DFT results

Crystal & Symmetry & Functional & Remark & E_f [eV atom⁻¹] \\
\hline
Bi15Po2O16Cl15 & P4mm & r2SCAN+rVV10 & - & -1.41 \\
cubic HfAg₂In & No. 216 & LDA & - & -0.06 \\
ZrInAl2 & P4/mmm & r²SCAN & - & -0.36 \\
hexagonal LaRh₂Zn₃ & No. 191 & SOGGA & - & -0.48 \\
monoclinic TiVO₄ & No. 12 & r²SCAN & - & -3.01 \\
hexagonal LaCu₂Sn & No. 194 & r²SCAN & - & -0.39 \\
hexagonal Ni₇Sn & No. 187 & AM05 & doubtful: it includes the strain energy of another functional's geometry & -0.04 \\
monoclinic In₆TeS₅ & No. 8 & PET-OMAD-S+D3(BJ) (machine-learned potential) & - & -0.51 \\
BaLa2In2Se7 & Pbam & optB88-vdW & - & -1.52 \\
CaCuTeF & P4/nmm & r²SCAN & - & -2.05 \\
Ti3V3C2N4 & P3m1 & HSE & - & -1.24 \\
triclinic GdCuW₂O₈ & No. 2 & r²SCAN & - & -2.44 \\
HgMn3S2Te2 & R3m & optB88-vdW & not the ground state; doubtful: it includes the strain energy of another functional's geometry & -0.22 \\
V2Co & I4/mcm & HSE & - & 0.13 \\
orthorhombic ScZr₃N₄ & No. 65 & r²SCAN & - & -2.03 \\
orthorhombic NaInSn₂ & No. 19 & r2SCANh & - & -0.22 \\